Calculated properties

NbTe2 (R3m), Nb 3d core level, reference: niobium, in space group 229 by r2SCAN meta-GGA => binding energy relative to the Fermi level 203.25 eV, core-level shift 0.95 eV, core-level binding energy shift due to initial-state effects 1.22 eV, final-state contribution to the core-level shift -0.27 eV
AuCrTe4 (#10), Te 3d level, reference: NiTe2, in space group 164 by r2SCAN meta-GGA => binding energy relative to the Fermi level 572.72 eV, core-level shift 0.10 eV, core-level binding energy shift due to initial-state effects -0.17 eV, final-state contribution to the core-level shift 0.27 eV